| compound | symmetry | functional | remark | result |
|---|---|---|---|---|
| V2CrCo | P4/mmm | DFT (LDA) | - | total spin moment 0.85 μB per formula unit |
| FeCo4Ni2Pd | Pm | DFT-PBEsol | another spin order may be lower | net moment per formula unit 10.80 μB |
| CsTb5S8 | C2/m | r2SCAN+rVV10 | 4f moments left out | total magnetic moment per formula unit 0.00 μB |
| Mn3Co4SiC | Pmmm | DFT (r2SCAN) | - | magnetic moment 13.11 μB per formula unit |